First-principles data

* PaU2S6 (#71): r2SCAN states at Fermi level with spin-orbit coupling 0.45 per eV per atom
* RbBaScSi3O9 (#14), point defect V_Ba, optimal growth conditions for forming the defect: r2SCAN with HSE06 band edges (remark: further charges may be stable) formation energy with Fermi level in mid gap 0.08 eV
* CoMn3O8 (#166), for T = 600 K: r2SCAN+U+rVV10 median speed (heat carriers along the best direction) 4.3 km/s, median lifetime (heat carriers along the best direction) 6.5 ps
* Sc2ZrAs3 (Pnma): r2SCAN mean Bader basin volume (Sc) 11.0 Å³, mean Bader basin volume (Zr) 14.4 Å³, mean Bader basin volume (As) 28.6 Å³
* TiMnRuRh (#216): r2SCAN volume 14.2 Å³/atom
* (1 0 0)-oriented Sr2SnO4 surface (#138), outermost layer half a plane of O, subsurface O, from the bulk band edges: HSE06 surface ionization energy 7.05 eV
* La2Ag3Ga (#25): r2SCAN energy of formation -0.41 eV/atom
* ZrTa2C (#65): RPA@r2SCAN energy of formation -0.48 eV/atom
* Sc2OSe2 (C2/m), electrons: HSE06 + spin-orbit coupling highest power factor over relaxation time (300 K) 5.9 ×10¹⁰ W/(m K² s), highest power factor over relaxation time (600 K) 16 ×10¹⁰ W/(m K² s), highest power factor over relaxation time (900 K) 27 ×10¹⁰ W/(m K² s)
* Hf2Ni3CuAl2 (P3m1): r2SCAN states at Fermi level with spin-orbit coupling 0.29 per eV per atom, cohesive energy with spin-orbit coupling 5.20 eV/atom
* SrCa2Te3 (#164): mBJ calculated band gap 2.21 eV
* Ag2In, (101) film, about 8 Å thick ({610} on the underlying cubic axes), with Au for the outermost In: HISS work function 4.30 eV
* monolayer W0.5Mo0.5Te2 stacked on monolayer GeH: r2SCAN+rVV10 binding energy 9.91 meV/Å², spacing 2.90 Å, interface dipole -0.00434 eV
* CaAg2F4 (Cmmm): r2SCAN hole mass (along c) 0.85 m_e, hole mass (along a) 1.3 m_e
* α-RuP4 (#14): r2SCAN mean Bader basin volume (Ru) 15.4 Å³, mean Bader basin volume (P) 15.5 Å³
* NaZrBr4 (#10): HSE06 calculated least direct gap 1.57 eV
* CeScS3 (#62), for T = 600 K: r2SCAN median free path (heat carriers) 8.9 nm, median speed (heat carriers) 2.4 km/s, median lifetime (heat carriers) 3.7 ps
* (1 1 0)-oriented AuCu surface (#221), 8.6 Å thick film: r2SCAN (remark: doubtful) density of states within about 0.2 eV of the Fermi level 0.261 states/eV per atom
* TaN (P-62m): optB88-vdW lowest optical phonon at the zone centre (negative if imaginary) 146.6 cm⁻¹
* LiH (#225), point defect Cr_Li: r2SCAN with HSE06 band edges unpaired electrons (charge +5) 0.00, unpaired electrons (charge +4) 1, unpaired electrons (charge +2) 3
* TiCoPtCu (Pmmm), at 6 GPa: HSE06 calculated band gap 0.00 eV
* Sc2C (#194): r2SCAN field gradient Vzz (Sc) 1.30 ×10²¹ V/m², field gradient's asymmetry (Sc) 0.00, quadrupole coupling size (Sc) 6.93 MHz, highest NQR line (Sc) 1.49 MHz, field gradient Vzz (C) 0.53 ×10²¹ V/m², field gradient's asymmetry (C) 0.00
* GdAlH6 (#166): r2SCAN shifted to the HSE06 gap onset of direct absorption at 1 per μm 3.50 eV, calculated onset above band gap 0.33 eV, onset of direct absorption at 10 per μm 3.63 eV, direct absorption at 589 nm 0.00 per μm, efficiency of an ideal solar cell 0.5 μm thick by direct absorption 1.3 %
* Ti5Co8Cu2In5 (#87), double counting: fixed, bands: r2scan, kelvin: 600: r2SCAN+DMFT at 600 K with a fixed double counting, paramagnetic paramagnet's gap by DMFT 0.0 eV, paramagnet's largest lasting local moment along one axis by DMFT 0.43 μB, largest instantaneous local moment along one axis by DMFT 1.57 μB
* Ca3Mo2Si3O12 (#230): HSE06 sizes of the largest moments within atomic spheres (Mo) 1.75 μB
* SrBi2ScO6 (#146): HSE06 calculated band gap 0.23 eV
* La2NiIrZn4 (#38), 193Ir Mössbauer parameters: r2SCAN isomer shift against Ir metal (Ir) 1.26 mm/s
* NiScTeO6 (#102): r2SCAN+U and HSE06 static permittivity 13.2
* a-Ge5Sb2Te3: r2SCAN+rVV10 (remark: a learned potential made the glass) density 5.566 g/cm³, Young's modulus 36.6 GPa, mean coordination 3.27, formation energy 0.109 eV/atom
* Sr4BiSbO (#107): r2SCAN+rVV10 electron density of states mass 0.31 m_e, effective density of conduction states at 300 K 4.3e+18 per cm³, distance to the next conduction band 0.30 eV, hole mass 0.42 m_e, hole density of states mass 0.98 m_e, effective density of valence states at 300 K 2.4e+19 per cm³
* Ta2Nb2Tc (I4/mmm): r2SCAN states at the Fermi level per eV per atom of its element (Ta 5d) 0.49, states at the Fermi level per eV per atom of its element (Nb 4d) 0.82, states at the Fermi level per eV per atom of its element (Tc 4d) 0.34
* Mg8ZnN6 (P63/mcm): r2SCAN bulk modulus 121 GPa